r2SCAN gives orthorhombic Ga2AlP2As (Imm2) a formation energy of -0.56 eV atom⁻¹.

WC gives tetragonal Y3Si2 (P4/mbm) a formation energy of -0.78 eV atom⁻¹.